Computed values

SrPd4O8 (R-3m) / PBEsol+U (remark: without LO-TO splitting) / top zone-centre optical mode 579 cm⁻¹
Zn2HgMg2Se5 (Cm, no. 8), V(Se)[0] (next to 3 Hg and 1 Mg), 30-atom simulation cell, with respect to the elemental phases / DFT-PBEsol / E_f 1.63 eV
Sc3ZrAs4 (Cmmm) / DFT-r2SCAN / imaginary part of the interband dielectric function at 3 eV 12 / imaginary part of the interband dielectric function at 5 eV 9.9
YHfPt2 (P4/mmm) / DFT-r2SCAN / second-order elastic constant C13 113.5 GPa / second-order elastic constant C33 217.6 GPa / second-order elastic constant C44 28.48 GPa / Poisson's ratio from the Hill-averaged bulk and shear moduli 0.376 / polycrystalline P-wave velocity 3.774 km s⁻¹ / transverse elastic wave velocity in the polycrystal 1.683 km s⁻¹
ZnNi9Sb2 (I4/mmm, no. 139), I4/mmm atomic arrangement with 67% mixed pairs / PBEsol+DMFT / largest long-lived d-shell local moment in the paramagnetic state 0.146 Bohr magnetons / maximum equal-time d-shell moment 0.985 Bohr magnetons / quasiparticle mass enhancement 1/Z 1.644
Pa2BaRb2S7 (I4/mmm, no. 139) / r2SCAN+rVV10 / magnitude of the Ba quadrupole coupling constant 1.32 MHz / highest Ba NQR frequency 0.659 MHz / principal component of the electric field gradient at the protactinium site -9.02 ×10²¹ V/m² / quadrupole asymmetry parameter for protactinium 0.00
FeSm2BaS5 (I4/mcm, no. 140) / DFT-r2SCAN / distance between the nearest iron and sulfur atoms 2.26 angstrom / distance between the nearest samarium and sulfur atoms 2.76 angstrom / distance between the nearest barium and sulfur atoms 3.36 angstrom
(010) high-temperature monoclinic bismuth orthophosphate surface / r2SCAN+rVV10 / surface formation energy 0.57 J/m2